| crystal | symmetry | theory | remark | result |
|---|---|---|---|---|
| BaIn2H2 | P-3m1 | mBEEF | - | conventional cell volume 109.7 Å³; number of atoms in the cell 5; volume per atom 21.95 Å³ |
| NiRhGa2 | Fm-3m | r2SCAN meta-GGA | - | conventional cell volume (Z = 4) 206.1 Å³ |
| lead(II) oxide | P4/nmm, No. 129 | HSE06 hybrid DFT | - | conventional cell volume (Z = 2) 89.16 Å³; volume per atom 22.29 Å³ |
| LaCu₂ | P6/mmm, No. 191 | SevenNet-l3i5 (machine-learned potential) | - | conventional cell volume 62.18 Å³; number of formula units Z 1; volume per atom 20.73 Å³ |
| In8N7As | Cm | r2SCAN meta-GGA | doubtful: the k-mesh, or the interpolation on it, may be too coarse | conventional cell volume (Z = 2) 540.3 Å³ |
| HgSnBi₂ | R-3m, No. 166 | DFT (PBEsol) | - | conventional cell volume (hexagonal axes, Z = 3) 352.5 Å³; volume per atom 29.38 Å³ |
| PdAsSe | P2₁3, No. 198 | DFT (PBEsol) | - | conventional cell volume (12 atoms) 224.5 Å³ |
| SrAgAu4 | Cmmm | PET-OMAD-S (machine-learned potential) | - | conventional cell volume 247.7 Å³; number of atoms in the cell 12 |